According to r²SCAN, tetragonal Mg8 Sn1 (I4/mmm, no. 139) has a calculated VBM–CBM gap of 0.0 eV.
According to HSE06, orthorhombic Co1 O8 Rh2 Te1 (Cmmm, no. 65) has a calculated VBM–CBM gap of 0.0 eV.
According to HSE06, tetragonal Ag3 Ta1 Ti4 (P4/mmm, no. 123) has a calculated VBM–CBM gap of 0.0 eV.
According to HSE06, tetragonal F1 Ge4 Na5 O16 Pr4 (I-4, no. 82) (remark: 4f levels left out) has a calculated VBM–CBM gap of 5.6 eV.
According to LAK, trigonal S1 Se1 Zr1 (P3m1, no. 156) (on the r2SCAN+rVV10 structure) has a calculated VBM–CBM gap of 1.1 eV. Experiment gives S1 Se1 Zr1 (P-3m1) a band gap of 1.46 eV (single crystal, n-type, approximate).
According to DD-RSH-CAM, orthorhombic Ca4 S1 Se3 (Cmmm, no. 65) (-3.6% biaxial strain in the (001) plane, other dimensions held) has a calculated VBM–CBM gap of 3.3 eV.
At the r2SCAN+rVV10 level, orthorhombic C3H7NS (P212121, no. 19) shows a calculated VBM–CBM gap of 2.9 eV.
At the HSE06 level, monoclinic osmium oxytetrafluoride (OsOF4) (P21/c, no. 14) shows a calculated VBM–CBM gap of 2.6 eV.